According to HSE06 hybrid DFT, Sb substituting for Si in MgLaRhSi2 (I-4m2) (1 in 10) has a density of states within about 0.4 eV of the Fermi energy of 0.305 states/eV per atom.